Computed values

rev-vdW-DF2 gives Zr2SiAsPo2 [P-4m2] a net spin moment of 0.00 μ_B/atom.